{"formula": "Pt2VO6", "sg": "C2/m", "xc": "r²SCAN+U", "formation energy [eV per atom]": -1.3}
{"formula": "SrNiZn", "sg": "P-6m2", "xc": "r2SCAN", "nearest neighbours (Ni–Zn) [Å]": 2.41, "nearest neighbours (Sr–Ni) [Å]": 3.27}
{"formula": "ScNiZn", "sg": "Imma, #74", "xc": "MACE-MPA-0 (machine-learned potential)", "shear modulus (Hill average) [GPa]": 41.82, "Young's modulus (Hill average) [GPa]": 110.3, "highest zone-centre vibration of the computed cell [cm⁻¹]": 261.8, "Poisson's ratio (Hill average)": 0.319, "longitudinal speed of sound in a polycrystal [km/s]": 5.032, "transverse speed of sound in a polycrystal [km/s]": 2.596}
{"formula": "a-HfO₂", "case": "Hf-site Ce", "xc": "HSE06", "remark": "this method missed its lab check; a learned potential made the glass; only 2 of 6 sites gave a value", "standard deviation over sites of the vertical level above valence band (charge +1 to 0) [eV]": 0.20}